{"formula": "cesium gold fluoride (CsAu2F7)", "sg": "C2/c, No. 15", "xc": "DFT-r2SCAN", "volume of the conventional unit cell (40 atoms) [Å³]": 755.2}
{"formula": "intermetallic BaAgZnGa2", "sg": "I-4m2, No. 119", "xc": "PET-MAD-S 1.6 (machine-learned potential)", "volume of the unit cell (10 atoms) [Å³]": 225.0, "volume per atom [Å³]": 22.50}
{"formula": "Tm4Mn4Sn7", "sg": "I4/mmm", "xc": "DFT-r2SCAN", "volume of the conventional unit cell (60 atoms) [Å³]": 1328}
{"formula": "PbMgSnHgTe4", "sg": "P2/m, No. 10", "xc": "r2SCAN+SOC", "unit cell volume [Å³]": 244.1, "number of formula units Z": 1}
{"formula": "TiV2Si2C5", "sg": "P3m1", "xc": "DFT-HSE06", "unit cell volume [Å³]": 111.4, "number of atoms in the cell": 10}
{"formula": "LaPt", "sg": "Pnma", "xc": "DFT-r2SCAN", "cell volume [Å³]": 202.0, "number of formula units Z": 4}
{"formula": "beryllium silver lead selenide (BeAg2PbSe4)", "sg": "I-4, No. 82", "xc": "PET-OMat-S (machine-learned potential)", "unit cell volume [Å³]": 414.1, "number of formula units Z": 2}
{"formula": "strontium manganese uranium oxide (Sr3Mn2UO9)", "sg": "P-3m1, No. 164", "xc": "r2SCAN+U", "unit cell volume (15 atoms) [Å³]": 198.2}
{"formula": "Ba3Ca3InBiO2", "sg": "P-4m2, No. 115", "xc": "DFT-r2SCAN", "volume of the conventional unit cell [Å³]": 280.7, "number of formula units Z": 1}
{"formula": "ZrCuSiAs-type LaZnAsO", "sg": "P4/nmm, No. 129", "xc": "DFT-r2SCAN", "unit cell volume [Å³]": 152.3, "number of atoms in the cell": 8}
{"formula": "intermetallic Ti2PtAg", "sg": "P4/mmm, No. 123", "xc": "DFT-r2SCAN", "unit cell volume [Å³]": 63.64, "number of formula units Z": 1}
{"formula": "intermetallic Rh5Pd", "sg": "P-3m1, No. 164", "xc": "DFT-r2SCAN", "cell volume V [Å³]": 83.82, "number of formula units Z": 1}
{"formula": "LaNiGa2", "sg": "Cmmm", "xc": "DFT-r2SCAN", "conventional cell volume [Å³]": 315.8, "number of atoms in the cell": 16}
{"formula": "intermetallic ZrHfMn", "sg": "Imma, No. 74", "xc": "DFT-PBE", "volume of the unit cell (Z = 4) [Å³]": 221.7}
{"formula": "intermetallic BaPb2", "sg": "Pnma, No. 62", "xc": "PET-OMat-S+D3(BJ) (machine-learned potential)", "volume of the unit cell [Å³]": 874.3, "number of formula units Z": 8}
{"formula": "intermetallic Nb3In", "sg": "Cmcm, No. 63", "xc": "DFT-r2SCAN", "volume of the unit cell [Å³]": 299.8, "number of atoms in the cell": 16}
{"formula": "iron gallium oxide (FeGaO3)", "sg": "C2/m, No. 12", "xc": "DFT-HSE06", "unit-cell volume [Å³]": 217.8, "number of atoms in the cell": 20}
{"formula": "lithium platinum boride (Li2Pt3B)", "sg": "P4_332, No. 212", "xc": "DFT-r2SCAN", "volume of the unit cell [Å³]": 312.7, "number of formula units Z": 4, "volume per atom [Å³]": 13.03}
{"formula": "C5H13O3P", "sg": "P21/c", "xc": "r2SCAN+D3(BJ)", "unit-cell volume [Å³]": 769.1, "number of atoms in the cell": 88}
{"formula": "strontium iridium rhodium oxide (SrIrRhO6)", "sg": "P312, No. 149", "xc": "DFT-PBEsol", "volume of the unit cell (9 atoms) [Å³]": 122.9}
{"formula": "Sc2Ni2GeTe", "sg": "P-4m2, No. 115", "xc": "DFT-r2SCAN", "unit cell volume (6 atoms) [Å³]": 105.7}
{"formula": "SrNa2SeS", "sg": "C2/m, No. 12", "xc": "BEEF-vdW", "volume of the conventional unit cell (20 atoms) [Å³]": 539.5}
{"formula": "jacutingaite-type HgPd2Se3", "xc": "DFT-r2SCAN", "unit cell volume (12 atoms) [Å³]": 254.3}
{"formula": "intermetallic Sn3Bi2", "sg": "Immm, No. 71", "xc": "r2SCAN+rVV10", "cell volume V (10 atoms) [Å³]": 294.8, "volume per atom [Å³]": 29.48}